Formula, Symmetry, Case, Theory, G0W0 correction to the HSE06 band gap [eV]
thallium strontium oxide Tl2Sr2O5, "Ima2, no. 46", start: HSE06, derived from G0W0@HSE06, 0.54